Simulation summary

## orthorhombic CsF$_4$Sc (#63)
r2SCAN shifted to the HSE06 gap results
photon energy at which the direct absorption coefficient reaches 1 μm⁻¹: 9.08 eV
calculated optical absorption onset relative to E$_g$: 0.66 eV
photon energy at which the direct absorption coefficient reaches 10 μm⁻¹: 9.22 eV
α$_{dir}$(589 nm): 0.00 per μm
ideal solar cell efficiency for a 0.5 μm thick absorber with direct absorption only: 0.0 %

## La3CuGeS7 (P63)
r2SCAN meta-GGA results
frequency of the strongest IR mode: 239 cm⁻¹
integrated molar absorption coefficient of the strongest IR band: 1963 km/mol
combined IR intensity of all vibrational modes: 4911 km/mol
highest polar LO phonon frequency: 429 cm⁻¹

## Chevrel-phase Mo$_3$Te$_4$, nitrogen-for-tellurium substitution (3-fold site), 1 in 16
r2SCAN meta-GGA results
substitution energy: 0.90 eV

## C5H2F2N2O3 (P21/c)
r2SCAN+rVV10 results
formation energy relative to the convex hull: 633 meV atom⁻¹
atomisation energy per atom: 4.82 eV/atom
density: 1.99 g/cm^3

## Ac2MoSbO8 (P-1)
r2SCAN+U results
formation energy relative to the convex hull: 79 meV atom⁻¹
density: 6.88 g/cm^3
ΔE$_f$ with SOC: -2.695 eV/atom

## HfSiO4 (I41/amd), -1.5% uniaxial strain along [110]
PET-OMAD-S (machine-learned potential) results
total energy per atom referenced to zero strain: 1.193 meV atom⁻¹
uniaxial tensile stress (negative in compression): -2.369 GPa

## orthorhombic CoGa$_2$La$_5$ (#55)
r2SCAN+rVV10 results
total magnetic moment per atom: 0.00 μ_B/atom

## AlB2-type zirconium diboride, at 300 K
r2SCAN meta-GGA results
third-order force as a percentage of the second-order force for classical thermal displacements: 11
four-phonon scattering as a percentage of all scattering of heat-carrying phonons: 1
off-diagonal contribution to lattice thermal conductivity in percent: 0.00

## tetragonal Ga$_3$Ta$_5$ (#140)
r2SCAN meta-GGA results
modulus of rigidity (G): 93.7 GPa
elastic modulus: 242 GPa
Poisson's ratio ν: 0.29
density: 13.9 g/cm^3
bulk modulus under hydrostatic loading: 195 GPa
universal anisotropy index A^U: 0.68

## orthorhombic Cu$_2$MnPd$_4$Pt$_2$ (#44)
DFT (PBEsol) results
electronic DOS in a window of about ±0.2 eV centered on the Fermi energy: 0.715 states/eV per atom
near-E$_F$ spin polarization: 12.49 %
highest spin magnetic moment among all atomic sites: 3.624 Bohr magnetons

## monoclinic B$_2$Dy$_2$Na$_2$O$_{10}$Te (#14), at 300 K
r2SCAN meta-GGA results
lattice thermal conductivity along the a axis within a single 100 nm grain: 1.9 W/(m K)
lattice thermal conductivity along the b axis within a single 100 nm grain: 2.3 W/(m K)
single-grain lattice thermal conductivity κ$_l$ (c axis, 100 nm grain): 2.9 W/(m K)

## tetragonal Cr$_4$V$_5$Zn (#123)
r2SCAN meta-GGA results
electronic density of states at the Fermi level N(E$_F$): 0.83 per eV per atom

## tetragonal Fe$_2$HfPd$_3$Sn$_4$Ti$_3$ (#105), double counting: fixed, bands: r2scan, kelvin: 600
r2SCAN+DMFT at 600 K with a fixed double counting results
minimum of the magnetic-ion character at the VBM and at the CBM (DMFT, 0 if gapless or if the gap is set by a wide band): 0.00 %

## 3C-silicon carbide (#216), complex of the silicon vacancy and hydrogen in an interstitial position
HSE06 hybrid DFT results
remark: v_Si–H_i can rearrange into a lower defect
(−/0) CTL above the VBM: 1.54 eV
(−/0) CTL below the CBM: 0.69 eV

## hexagonal Ni$_2$SbTe (#187)
r2SCAN meta-GGA results
Drude plasma frequency: 5.42 eV
RMS Fermi velocity: 5.75 ×10⁵ m/s
ρ$_{0λ}$ product: 10.4 ×10⁻¹⁶ Ω m²
smallest principal plasma frequency: 5.15 eV
largest principal plasma frequency: 5.55 eV
resistivity scaling figure of merit ρλ for the best axis: 10.0 ×10⁻¹⁶ Ω m²

## PuPd5Al2 (I4/mmm)
r2SCAN meta-GGA results
maximum integrated spin magnetization within an atomic sphere: 4.73 Bohr magnetons

## Ag3In (C2/m)
r2SCAN meta-GGA results
resistivity × MFP, worst axis: 11.1 ×10⁻¹⁶ Ω m²

## orthorhombic C$_3$Si$_2$Ti (#44)
r2SCAN meta-GGA results
electron effective mass: 0.38 m0

## cubic BaF$_7$Ta (#205), fluorine vacancy, site 24d at 0.1 0.13 0.77
r2SCAN with HSE06 band edges results
number of singly occupied orbitals in the +1 charge state: 0.00
number of singly occupied orbitals in the 0 charge state: 1

## tetragonal AgAu$_2$InTe$_4$ (#121)
r2SCAN+rVV10 results
elastic constant C$_{11}$: 58.0 GPa
elastic constant C$_{12}$: 53.0 GPa
elastic constant C$_{13}$: 52.9 GPa
elastic constant C$_{33}$: 64.6 GPa
elastic constant C$_{44}$: 12.9 GPa
elastic constant C$_{66}$: 11.3 GPa

## CoPdGe2 (P21/c), 2 + 2 superlattice
r2SCAN meta-GGA results
density: 8.959 g/cm^3
average nearest-neighbor distance: 2.371 angstrom
lattice parameter along the a axis: 6.825 angstrom
b: 6.130 angstrom
c-axis lattice parameter: 5.504 angstrom
angle between the a and c axes of the conventional cell: 90.11 deg

## orthorhombic Al$_2$N$_3$Y (#36)
r2SCAN shifted to the HSE06 gap results
photon energy at which the direct absorption coefficient reaches 1 μm⁻¹: 3.85 eV
calculated optical absorption onset relative to E$_g$: 0.46 eV
photon energy at which the direct absorption coefficient reaches 10 μm⁻¹: 4.98 eV
α$_{dir}$(589 nm): 0.00 per μm
ideal solar cell efficiency for a 0.5 μm thick absorber with direct absorption only: 0.5 %

## monoclinic Br$_4$Cl$_2$PtTl$_2$ (#12)
r2SCAN+rVV10 results
d$_{NN}$(Pt–Cl): 2.33 angstrom
d$_{NN}$(Pt–Br): 2.48 angstrom
d$_{NN}$(Tl–Cl): 3.31 angstrom

## trigonal S$_3$SeVW (#156), +1.5% biaxial strain in the (0001) plane, other dimensions held
DFT-LDA results
total magnetic moment per atom: 0.11 μ_B/atom

## hexagonal BNaPd$_3$ (#191)
HSE06 hybrid DFT results
lowest ω$_{opt}$(Γ) (< 0 if imaginary): 79.86 cm⁻¹

## tetragonal Cu$_2$GeLaSi (#107)
r2SCAN meta-GGA results
reflectivity for light of wavelength 450 nm: 47 %
reflectivity for light of wavelength 550 nm: 46 %
reflectivity for light of wavelength 633 nm: 48 %
reflectivity for light of wavelength 650 nm: 49 %

## NbRhZn (Imm2)
r2SCAN meta-GGA results
Nb 4d partial density of states at the Fermi level per eV per Nb atom: 0.94
Rh 4d partial density of states at the Fermi level per eV per Rh atom: 0.39
Zn 3d partial density of states at the Fermi level per eV per Zn atom: 0.018

## monoclinic CaCs$_2$I$_6$Li$_2$ (#12)
r2SCAN+rVV10 results
average Bader volume per Cs atom: 43.7 Å^3
average Bader volume per Li atom: 4.4 Å^3
average Bader volume per Ca atom: 14.5 Å^3
average Bader volume per I atom: 60.4 Å^3

## rhombohedral Ca$_2$DyO$_6$U (#146)
r2SCAN+U results
total moment (4f moments not included): 1 μB per formula unit
non-4f contribution to the magnetisation: 0.079 T

## monoclinic Al$_2$Au$_3$Ga (#11)
r2SCAN meta-GGA results
enthalpy of formation: -0.34 eV/atom

## BaSe2F10 (C2/c)
r2SCAN+rVV10 results
principal EFG component V$_{zz}$ at the Ba site: -5.66 ×10²¹ V/m²
asymmetry parameter η of the Ba EFG tensor: 0.83
magnitude of the Ba quadrupole coupling constant: 32.3 MHz
frequency of the uppermost Ba NQR line: 17.9 MHz
principal EFG component V$_{zz}$ at the Se site: -20.0 ×10²¹ V/m²
asymmetry parameter η of the Se EFG tensor: 0.08

## rhombohedral CeCs$_4$Np$_3$Se$_8$ (#166)
r2SCAN+rVV10 results
total magnetic moment per atom: 0.00 μ_B/atom